compound	symmetry	system	expt.	method	remark	result
RbNaZn2P2	P-3m1, trigonal	promethium replacing sodium	-	DD-RSH-CAM	further charges may be stable; 4f levels left out	charge-state transition level (+2/+1) referenced to the VBM 1.10 eV; charge-state transition level (+2/+1) under the CBM 0.72 eV
siderite (iron(II) carbonate)	R-3c, rhombohedral	-	formation enthalpy = -178.8 kcal/mol, or -1.551 eV/atom (precipitated)	vdW-DF3-opt2	-	heat of formation -1.30 eV per atom
Cs3Pb2Cl7	I4/mmm, tetragonal	-	-	r²SCAN+rVV10	-	energy above the convex hull 25 meV/atom; cohesive energy 3.37 eV per atom; volumetric mass density 3.97 g/cc; formation energy per atom including spin-orbit coupling -1.847 eV per atom
LiTiPdGa	F-43m	-	-	r2SCAN	-	electron DOS effective mass 5.0 m0; conduction-band effective DOS at 300 K 2.8e+20 cm^-3; E_CB2 − E_CB1 0.26 eV; valence-band hole effective mass 1.1 m0; m*_DOS,h 5.9 m0; hole effective density of states (Nv) at 300 K 3.6e+20 cm^-3